DFT results

Within DFT (r2SCAN), Sn2Sb2Te5 [Cm] is found to have a cell volume of 614.3 Å³ and a number of atoms in the cell of 18.

Sn3Ge12Si [P3m1, no. 156] was studied in DFT (r2SCAN), where its cell volume (16 atoms) equals 397.3 Å³ and its volume per atom equals 24.83 Å³.

Co3Al [P-3m1, no. 164] was studied in EAM (force field), where its cell volume (4 atoms) equals 46.32 Å³.

Within DFT-LDA, cubic PbTiO3 is found to have a cell volume of 58.59 Å³ and a number of atoms in the cell of 5.

Within BEEF-vdW, rock-salt GaP is found to have a cell volume of 138.1 Å³, a number of atoms in the cell of 8 and a volume per atom of 17.27 Å³.

Within DFT (PBEsol), MgCdZnHgSe4 [Pmm2, no. 25] is found to have a cell volume of 210.4 Å³ and a number of atoms in the cell of 8.

AgI [F-43m, no. 216] was studied in DFT (PBEsol), where its cell volume equals 268.1 Å³ and its number of formula units Z equals 4.

monoclinic SrCrO4 was studied in r2SCAN0, where its cell volume equals 338.6 Å³ and its number of atoms in the cell equals 24.

Within PET-OMAD-S (machine-learned potential), Mg3ZnS4 [Cmmm, no. 65] is found to have a cell volume of 271.6 Å³, a number of formula units Z of 2 and a volume per atom of 16.98 Å³.

CdHg7S6Se2 [P3m1, no. 156] was studied in Stillinger-Weber (force field), where its cell volume (16 atoms) equals 412.8 Å³.

Ta3HfC4 [P4/mmm, no. 123] was studied in DFT (PBE), where its cell volume equals 92.03 Å³ and its number of atoms in the cell equals 8.

V4FeO4 [I4/m, no. 87] was studied in DFT (PBEsol) (remark: doubtful), where its cell volume equals 176.1 Å³ and its number of formula units Z equals 2.